Cu2HgGeOTe3 (Cm) was studied in PBEsol, where its mean O-site bond distance (CN = 3) equals 1.952 Å.